Pt₂SnSi₂ (space group P6₃/mmc, No. 194) by HSE06 => calculated E_gap 0.00 eV
CsKPH (space group P3m1) by r²SCAN+rVV10 => average electron effective mass 0.35 m_e
C₆H₁₀O₅ (space group C2, No. 5) by r²SCAN+rVV10 shifted to the HSE06 gap => long-wavelength index of refraction 1.59, high-frequency dielectric constant 2.52, 589 nm refractive index 1.60, long-wavelength birefringence 0.075, birefringence value (Δn) at λ = 589 nm 0.080, Abbe number 71
Li₄P₄O₈N₄H₄·4H₂O (space group P-1, No. 2) by r2SCAN => elastic stiffness C11 60.4 GPa, elastic stiffness C12 21.4 GPa, elastic stiffness C13 20.5 GPa, elastic stiffness C22 85.6 GPa, elastic stiffness C23 22.4 GPa, elastic stiffness C33 58.3 GPa
AgIrS₂ (space group R3m, No. 160), keeping the KIrS₂ lattice by HISS => calculated E_gap 1.72 eV
Sr₃W₂O₉ (space group C2/c, No. 15), Oᵢ by HSE06 (remark: further charges may be stable) => transition level ε(0/2−) measured from the VBM 2.08 eV, transition level ε(0/2−) measured down from the CBM 2.22 eV
HfZrO₄ (HZO) (space group Pc, No. 7), Y_Zr-Mg_Hf, ordered alloy structure by r2SCAN => metastable transition level ε(1−/2−) measured from the VBM 0.42 eV, metastable transition level ε(2−/3−) measured from the VBM 0.63 eV
Ca₃Co₇B₂ (space group R-3m, No. 166), Co 2p XPS peak, reference: CoTe2, in space group 164 by r2SCAN => EB referred to the Fermi level 778.07 eV, binding energy shift ΔEB 0.01 eV, ΔBE (initial-state contribution) 0.69 eV, screening contribution to ΔEB -0.68 eV
Ga8O5(BO4)(BO3)3 (space group Cm) by DD-r²SCANH with spin-orbit coupling => calculated E_gap 6.76 eV [measured: Ga8O5(BO4)(BO3)3 (C2/m): band gap = 4.46 eV (powder, sol-gel synthesis)]
struvite-type TlMgAsO₄·6H₂O by r²SCAN+rVV10 => EFG Vzz (Tl) -7.53 ×10²¹ V/m², η of the EFG at Tl 0.45, EFG Vzz (Mg) 0.49 ×10²¹ V/m², η of the EFG at Mg 0.49, absolute value of the nuclear quadrupole coupling constant of magnesium 2.38 MHz, frequency of the uppermost Mg NQR line 0.684 MHz
TiPd₁₄Sn (space group P4/mmm, No. 123) by r2SCAN => imaginary dielectric function ε2 (interband only) at 0.5 eV 94, imaginary dielectric function ε2 (interband only) at 0.75 eV 68, imaginary dielectric function ε2 (interband only) at 1 eV 46, imaginary dielectric function ε2 (interband only) at 1.25 eV 45, imaginary dielectric function ε2 (interband only) at 1.5 eV 40, imaginary dielectric function ε2 (interband only) at 2 eV 24
InGa₃Sb₂As₂ (space group R3m, No. 160), under an applied pressure of 8 GPa by HSE06 => calculated E_gap 0.56 eV
GaB₄P₅ (space group Imm2, No. 44), V_P[0] (next to 2 B and 2 Ga), 30-atom supercell by r²SCAN+D3(BJ) => net spin magnetization integrated over the cell 1 μB, largest on-site spin moment 0.198 μB
YAuSnS₃ (space group Pnma, No. 62), at a temperature of 600 K by r2SCAN => force from third-order IFCs as % of that from second-order IFCs at classical thermal displacements 29, % of heat-carrying phonon scattering from 4ph processes 24, percentage of κ_lat carried by phonon coherences 28
Cu₇Ag (space group Fm-3m, No. 225), (110) facet, half a layer of Cu termination above Cu₃Ag by r2SCAN => surface energy per unit area 1.58 J/m^2
Mg₃BN₃ (magnesium boron nitride) (space group P4/mmm, No. 123), -3% (001) biaxial strain by PBEsol => strain energy Es 18.64 meV/atom, direction-averaged in-plane stress σip (positive for tension) -9.854 GPa
YSc₁₄Zr (space group P4/mmm, No. 123) by r2SCAN => mean Bader charge on zirconium atoms -2.95 e
LuTe₂ (space group C2/m, No. 12), temperature: 300 by HSE06 => lattice thermal conductivity along the most conductive direction at 300 K from the Boltzmann transport equation with HSE06 4.14 W/(m·K), directionally averaged lattice thermal conductivity κL of the isotopically pure crystal at 300 K from the HSE06 phonon BTE 3.08 W/(m·K), 4-phonon scattering normalised by total scattering for heat-transporting modes at 300 K (phonon Boltzmann equation, HSE06 hybrid DFT) 11.6 %, phonon MFP at 50% of cumulative κL at 300 K from the HSE06 Boltzmann transport equation 27.9 nm, a-axis lattice thermal conductivity at 300 K (BTE, HSE06) 1.17 W/(m·K), HSE06-BTE κl ∥ b at 300 K 4.14 W/(m·K)
Fe₆Pd₅Pt (space group Immm, No. 71) by r2SCAN => Fe-3d N(EF) per eV per Fe atom 0.79, Pd-4d N(EF) per eV per Pd atom 0.17, Pt-5d N(EF) per eV per Pt atom 0.18
MgZnCdHgSe₄ (space group I-4, No. 82) by PBEsol => volume per atom 26.2 Å³/atom
MgHgCd₂Se₄ (space group I-42m, No. 121) by r²SCAN and r²SCAN+rVV10 => high-frequency dielectric constant 6.50, ionic dielectric constant 4.57, refractive index n 2.55, optical anisotropy Δn 0.011, optical reflectivity at photon energies below Eg 0.190, high-frequency polarizability α∞ 34.5 Å³ per formula unit
SrAgBi (space group P6₃mc, No. 186) by PBEsol (remark: doubtful: so small a gap may close between the k-points) => calculated E_gap 0.02 eV
Zr (0001)/KCl (001) (rock salt structure) by r²SCAN+rVV10 => interfacial distance 3.04 Å
La₂InSi₂ (space group P4/mbm, No. 127) by r2SCAN => resistivity × MFP, worst axis 28.5 ×10⁻¹⁶ Ω m²